GeMgSc in Pnma
functional: DFT (r2SCAN)
intraband plasma frequency: 2.97 eV
Fermi velocity v_F (rms): 3.54 ×10⁵ m/s
ρλ: 21.0 ×10⁻¹⁶ Ω m²
minimum plasma frequency: 2.44 eV
maximum Drude plasma frequency: 3.23 eV
resistivity scaling figure of merit ρλ for the best axis: 18.9 ×10⁻¹⁶ Ω m²

Ba₂GePd, (112̄0) slab, about 9 Å thick (on the ordered crystal's own axes)
functional: DFT (r2SCAN)
vacuum work function: 2.62 eV

Zr9VO20 in P1
functional: r2SCAN+U
calculated density: 5.69 g cm⁻³
energy relative to competing phases: 49 meV per atom

Au₇BaGe₂ in Cmmm
functional: DFT (r2SCAN)
ε_2 at 3 eV excluding the intraband (Drude) term: 11
ε_2 at 5 eV excluding the intraband (Drude) term: 4.6

In₂S₃ in R3̄c
functional: DFT (r2SCAN)
Fröhlich polaron binding energy E_p (hole): 48 meV
electron polaron binding energy (Fröhlich model): 17 meV

CaPo₄Y₂ in P2/c
functional: hybrid DFT (HSE06)
calculated min. direct gap: 1.20 eV

Fe₁₆Ni₇O₃₂Zn in P1
functional: r2SCAN+U
oxygen 2p occupation number per atom: 5.2
band center ε_2p − E_VBM of occupied O states: -3.45 eV

GePd₅ in R32
functional: DFT (r2SCAN)
lowest optical phonon frequency at Γ (imaginary shown as negative): 20.33 cm-1

CoGe₄Mn₄Ni₃ in Pm
functional: DFT (r2SCAN)
modulus of rigidity: 54 GPa
Young's modulus of elasticity: 141 GPa

Al₂BiLaO₆ in I4mm
functional: PBEsol+D3(BJ)
remark: doubtful: it includes the strain energy of another functional's geometry
BiAlO₃–LaAlO₃ mixing energy (P4mm endmembers as reference): -2.745 meV per atom

Zr3GaC in Pm-3m
functional: DFT (r2SCAN)
modulus of rigidity: 81.7 GPa
Young's modulus of elasticity: 206 GPa

CuLuOS in Cmme
functional: DFT (PBEsol)
lowest optical phonon frequency at Γ (imaginary shown as negative): -42.85 cm-1

Cr₂FeMnN in P4/mmm
functional: DFT (r2SCAN)
lightness in the CIE L*a*b* color space: 77
a* value: -3
CIE 1976 b* coordinate: 2
chroma C*: 3

Al₅Mn₃ in I4/mmm
functional: DFT (r2SCAN)
density of states at the Fermi level: 0.29 per eV per atom

Ga4PSb3 in Cm, -1.6% biaxial strain in the (001) plane
functional: DFT (r2SCAN)
average DOS within approximately ±0.2 eV of the Fermi level: 0.015 states/eV per atom
strain energy: 5.051 meV per atom
mean biaxial stress (tension positive): -1.958 GPa

As₂AuNd in Pnma
functional: DFT (r2SCAN)
DOS at E_F with SOC: 0.12 per eV per atom

Ag₃Ga₂Mg₃ in P6̄2m
functional: DFT (r2SCAN)
ε′(633 nm): -13
imaginary part of the dielectric function at 633 nm: 23

Ba₂GaGe₄Zn₃ in P4̄m2
functional: DFT (r2SCAN)
reflectance at 450 nm: 56 %
reflectance at 550 nm: 52 %
reflectance at 633 nm: 52 %
reflectance at 650 nm: 52 %

Cs₃Pb₂S₆U in C2/m
functional: r2SCAN+rVV10
hull distance: 0.0 meV per atom
cohesive energy (E_coh): 4.10 eV per atom
calculated density: 5.61 g cm⁻³
formation energy with SOC: -1.313 eV per atom

FO₃ScTe in Pnna, Vac_O defect, site 8e at 0.06 0.55 0.59
functional: r2SCAN with HSE06 band edges
zero-phonon line for hole capture in charge state +1: 2.34 eV
Franck-Condon shift d_FC for capture of a hole by a center of charge +1: 1.79 eV
mean phonon energy ħω for hole capture at q = +1: 39 meV
lower bound on the HR factor for hole capture at charge +1: 46.5
classical NMP hole-capture barrier (initial charge state +1): 0.04 eV

Ti3GeO8 in C222, at 600 K
functional: DFT (r2SCAN)
50% quantile of the κ_L-weighted phonon frequency distribution for a 100 nm grain size: 111 cm-1
90% quantile of the κ_L-weighted phonon frequency distribution for a 100 nm grain size: 295 cm-1

EuS₃Sr₂ in P3̄m1
functional: r2SCAN+rVV10
μ_0M_s: 0.51 T
spin polarization at the Fermi level: 94 %

Ag₂BaCaP₂ in P3̄m1, at 300 K
functional: DFT (r2SCAN)
third-order force as a percentage of the second-order force for classical thermal displacements: 22
four-phonon share of heat-carrying phonon scattering in per cent: 11
tunnelling contribution as a percentage of thermal conductivity: 4

lead(111) (Fm3̄m)/palladium diselenide (001) (Pbca) interface
functional: r2SCAN+rVV10
remark: this method failed a lab check: work of separation
work of interfacial separation: 0.59 J/m²

(010) Be₂MgS₃ surface in Cc, MgBeS-terminated, with S beneath, from the bulk band edges
functional: hybrid DFT (HSE06)
surface ionisation energy: 6.66 eV

O₄SiV₂ in Pnma, Va_V⁰ defect
functional: r2SCAN+U
M_tot(with vacancy) − M_tot(pristine): 2.83 μ_B

Tl3AsS3 in R3m, +1.6% biaxial strain in the (0001) plane, other dimensions held
functional: DFT (PBEsol)
strain energy: 1.863 meV per atom
mean biaxial stress (tension positive): 0.744 GPa

BiGePd in C2/m
functional: r2SCAN+rVV10
d_interlayer (bulk): 8.31 Å
closest atomic contact between neighboring layers: 3.47 Å

NiO₁₄P₅ in P2₁/c
functional: r2SCAN+U
separation of the two highest valence bands in the VBM spin channel: 0.00 eV
energy offset to the valence-band maximum of the other spin channel: 0.06 eV

BaMo₄Nd₂O₁₆ in C2/c
functional: hybrid DFT (HSE06)
remark: 4f levels left out
calculated min. direct gap: 4.85 eV

AgAlP₂Se₆ in C2, CB electrons
functional: r2SCAN with spin–orbit coupling
(PF/τ)_max (300 K): 13 ×10¹⁰ W/(m K² s)
(PF/τ)_max (600 K): 26 ×10¹⁰ W/(m K² s)
(PF/τ)_max (900 K): 34 ×10¹⁰ W/(m K² s)

Au₂La₅Sn in I4/mcm
functional: DFT (r2SCAN)
DOS at E_F with SOC: 0.86 per eV per atom